[GFN1-xTB (tight binding)] C5Si4Ti (space group #160): unit cell volume (hexagonal axes) = 338.7 Å³, number of atoms in the cell = 30
[LDA] GeN6Si2Zn3 (space group #12): volume of the conventional unit cell (24 atoms) = 207.8 Å³